{"compound": "monoclinic strontium metaborate", "space_group": "#15", "method": "r²SCAN", "conventional cell volume [Å³]": 343.8, "number of atoms in the cell": 28}